When ordered Mg₀.₇₅Cd₀.₂₅O (space group Pm-3m) is calculated with AM05, the volume of the unit cell is 85.24 Å³ and the number of atoms in the cell is 8.
We ran PBEsol on HfZr₂SiC₄ (space group P3m1) and found that its volume of the unit cell is 116.4 Å³ and its number of formula units Z is 1.
We ran r2SCAN on LuB₂C (space group Pbam) and found that its volume of the unit cell is 161.3 Å³, its number of atoms in the cell is 16 and its volume per atom is 10.08 Å³.
When ScZr₅Ru₄ (space group P4/mmm) is calculated with r2SCAN+rVV10, the volume of the unit cell is 183.0 Å³ and the number of formula units Z is 1.
We ran MACE-MPA-0 (machine-learned potential) on Sr2EuCaMg2 (space group I4/mmm) (remark: not the ground state) and found that its volume of the unit cell is 940.7 Å³ and its number of atoms in the cell is 24.
When Ce₂AgAuSi₂ (space group P3m1) is calculated with PET-OMat-S (machine-learned potential), the volume of the unit cell (Z = 1) is 133.0 Å³.
We ran PET-MAD-S 1.6 (machine-learned potential) on Sr₂CoVO₆ (space group Fm-3m) and found that its volume of the unit cell is 434.3 Å³ and its number of atoms in the cell is 40.
We ran SevenNet-0 (machine-learned potential) on CsRbGeF₄Br₂ (space group I-4m2) and found that its volume of the unit cell (Z = 2) is 502.5 Å³ and its volume per atom is 27.92 Å³.